Calculated properties

According to r2SCANh, SmPO4 (P2_1/c, No. 14) has an electronic contribution to the dielectric constant of 3.20.
At the r2SCAN+U and HSE06 level, Fe2MoO4 (C2/m, No. 12) shows an electronic contribution to the dielectric constant of 6.52, an ionic contribution to the dielectric constant of 5.38, a n of 2.55, an optical anisotropy Δn of 0.351, a sub-bandgap reflectance of 0.191 and an electronic polarisability of 12.4 Å³ per formula unit.
According to r2SCAN and r2SCAN+rVV10, Sr2InSbS5 (Cmc2_1, No. 36) (remark: has imaginary modes) has an electronic contribution to the dielectric constant of 6.73, a n of 2.59, an optical anisotropy Δn of 0.291, a sub-bandgap reflectance of 0.197, an electronic polarisability of 34.6 Å³ per formula unit and a highest polar LO phonon frequency of 362 1/cm.
At the r²SCAN level, Ba2Mg3F10 (C2/m) shows an electronic contribution to the dielectric constant of 2.24, an ionic contribution to the dielectric constant of 7.48, a n of 1.50, an optical anisotropy Δn of 0.012, a sub-bandgap reflectance of 0.039 and an electronic polarisability of 13.8 Å³ per formula unit.
According to r²SCAN, Be2SeS (P-4m2, No. 115) has an electronic contribution to the dielectric constant of 5.27, an ionic contribution to the dielectric constant of 2.06, a n of 2.29, an optical anisotropy Δn of 0.001, a sub-bandgap reflectance of 0.154 and an electronic polarisability of 8.84 Å³ per formula unit.
According to r2SCAN and r2SCAN+rVV10, K3MoO(SH)S3 (Pmn2_1, No. 31) has an electronic contribution to the dielectric constant of 3.51, an ionic contribution to the dielectric constant of 2.65, a n of 1.87, an optical anisotropy Δn of 0.125, a sub-bandgap reflectance of 0.093 and an electronic polarisability of 26.3 Å³ per formula unit.
At the HSE06, on the structure from r2SCAN+U level, spinel MgCr2O4 shows an electronic contribution to the dielectric constant of 3.98.
At the r2SCAN+U and HSE06 level, Ga2Cr4O9 (P-3c1, No. 165) shows an electronic contribution to the dielectric constant of 4.74, an ionic contribution to the dielectric constant of 6.52, a n of 2.18, an optical anisotropy Δn of 0.007, a sub-bandgap reflectance of 0.137 and an electronic polarisability of 19.3 Å³ per formula unit.